MS-B86bl predicts that the (111) surface of AsFe3 [Pm-3m] (d_slab = 4.1 Å) (remark: doubtful: it includes the strain energy of another functional's geometry) has a surface energy per unit area of 1.35 J m-2. r2SCAN predicts that the (331) surface of Nd2Pt2O7 [Fd-3m] (remark: may be polar) has a surface energy per unit area of 1.55 J m-2. r2SCAN predicts that the (10-1) surface of Al4Nb10Zn [P2/m] has a surface energy per unit area of 2.27 J m-2. r2SCAN predicts that the (001) surface of KO12Sr3Ta2Ti2 [P-4m2] has a surface energy per unit area of 1.16 J m-2.